At the HSE06 level, a Se monovacancy (VSe) in ordered Mg0.25Hg0.25Cd0.5Se (space group I-42m) (remark: further charges may be stable) shows a (2+/0) transition level above the valence band of 1.11 eV and a (2+/0) transition level below the conduction band of 0.49 eV. According to HSE06, O-site F (FO) in CNAS (Ca3Al3NbSi2O14) (Wyckoff position 2d (1/3, 2/3, 0.78)) (remark: further charges may be stable) has a (+/0) donor level above the valence band of 4.74 eV and a (+/0) donor level below the conduction band of 0.85 eV.